Simulation summary

At the r²SCAN+D3(BJ) level, rock-salt caesium hydride shows a hole conductivity effective mass (directional harmonic mean) of 0.727 m_0.